When Y₅Bi₂Sb₂ in Cmce is calculated with r2SCAN+rVV10, the conventional cell volume (36 atoms) is 1038 Å³.

We ran r2SCAN on TbFe₆Ga₆ in Immm and found that its unit cell volume (26 atoms) is 369.7 Å³.

When Ca₅Sn₂As₆ in Pbam is calculated with r2SCAN+rVV10, the unit cell volume is 660.9 Å³, the number of formula units Z is 2 and the volume per atom is 25.42 Å³.

When CuInSe2 in P-4m2 is calculated with r2SCAN, the conventional cell volume is 98.45 Å³, the number of atoms in the cell is 4 and the volume per atom is 24.61 Å³.